DFT results

* Cd2GePbAs4 (Fmm2): PBEsol volume of the conventional unit cell 867.7 Å³, number of formula units Z 4